First-principles data

HSE predicts that Am3Mn2O14Sb3 (No. 166) has a sizes of the largest moments within atomic spheres (Am) of 5.45 μB and a sizes of the largest moments within atomic spheres (Mn) of 4.27 μB.

HSE gives CdCl6CsCu (No. 149) a sizes of the largest moments within atomic spheres (Cu) of 0.86 μB and a sizes of the largest moments within atomic spheres (Cl) of 0.15 μB.

HSE predicts that CeCl6Rb2Tl (No. 14) has a sizes of the largest moments within atomic spheres (Ce) of 0.98 μB.

HSE gives O7Sc3W (No. 20) a sizes of the largest moments within atomic spheres (W) of 0.39 μB.

HSE predicts that CuNa2S4Si (No. 82) has a sizes of the largest moments within atomic spheres (Cu) of 0.50 μB.

HSE gives AgCoCrF6 (No. 163) a sizes of the largest moments within atomic spheres (Co) of 2.66 μB and a sizes of the largest moments within atomic spheres (Cr) of 2.44 μB.

HSE predicts that La2CoPdO6 (R-3) has a sizes of the largest moments within atomic spheres (Co) of 2.53 μB.

HSE gives KGaUBr6 (P-31c) a sizes of the largest moments within atomic spheres (U) of 1.95 μB.

HSE gives CsAgScCl6 (C2) a sizes of the largest moments within atomic spheres (Ag) of 0.43 μB and a sizes of the largest moments within atomic spheres (Cl) of 0.14 μB.

HSE predicts that KAgMnBr6 (P312) has a sizes of the largest moments within atomic spheres (Mn) of 4.47 μB, a sizes of the largest moments within atomic spheres (Ag) of 0.45 μB and a sizes of the largest moments within atomic spheres (Br) of 0.17 μB.

HSE predicts that CsCoBr4 (I4122) has a sizes of the largest moments within atomic spheres (Co) of 2.88 μB and a sizes of the largest moments within atomic spheres (Br) of 0.15 μB.

HSE predicts that Cs4Ni3O6 (No. 2) has a sizes of the largest moments within atomic spheres (Ni) of 0.81 μB and a sizes of the largest moments within atomic spheres (O) of 0.11 μB.